Simulation summary

GGA-PBEsol predicts that La2NTeF [C2/m, No. 12] (on the lattice of La2NSeF) has a conduction-band effective mass of 1.16 mₑ.
r²SCAN gives Y4N2Te2Se [C2/m, No. 12] a conduction-band effective mass of 0.59 mₑ.
LDA (VWN) gives LiZrRuBi [F-43m, No. 216] a conduction-band effective mass of 0.26 mₑ.
r²SCAN+rVV10 predicts that Na2AuTeI6 [P1, No. 1] has a conduction-band effective mass of 2.50 mₑ.
r²SCAN+rVV10 gives Fr2Pb2O3 [I2_13, No. 199] a conduction-band effective mass of 0.63 mₑ.
r²SCAN gives CaBi2O4 [Cm, No. 8] a conduction-band effective mass of 3.80 mₑ.
r²SCAN predicts that xenotime yttrium(III) phosphate has a conduction-band effective mass of 1.80 mₑ.
MVS gives HgSnSe [R3m, No. 160] a conduction-band effective mass of 0.25 mₑ.
r²SCAN+U predicts that Li4MnCr3O8 [C2/m, No. 12] has a conduction-band effective mass of 4.10 mₑ.
r²SCAN+rVV10 gives (C4H6O2N2)(C2H2O4)·2H2O [P-1, No. 2] a conduction-band effective mass of 15.00 mₑ.
r²SCAN+U+rVV10 gives V3TeI4Br3 [P1] a conduction-band effective mass of 6.50 mₑ.
r²SCAN+rVV10 predicts that Rb2K5O2I3 [I4/mmm, No. 139] has a conduction-band effective mass of 0.36 mₑ.